DFT results

formula	symmetry	system	theory	result
monoclinic HfO2	P21/c	Ba on Hf's site next to interstitial Li	HSE06	binding energy of the complex for Ba_{Hf}′′ + Liᵢ• -> (Ba_{Hf}-Liᵢ)′ (energy released on pairing) 0.72 eV
monoclinic ZrO2	P21/c	N on O's site next to N on O's site	r2SCAN	binding energy of the complex for N_{O}•• + N_{O}•• -> (N_{O}-N_{O})•••• (energy released on pairing) 3.49 eV; binding energy of the complex for N_{O}• + N_{O}•• -> (N_{O}-N_{O})••• (energy released on pairing) 3.89 eV; binding energy of the complex for N_{O}• + N_{O}• -> (N_{O}-N_{O})•• (energy released on pairing) 3.55 eV; binding energy of the complex for N_{O}′ + N_{O}•• -> (N_{O}-N_{O})• (energy released on pairing) 2.34 eV; binding energy of the complex for N_{O}′ + N_{O}′ -> (N_{O}-N_{O})′′ (energy released on pairing) -0.21 eV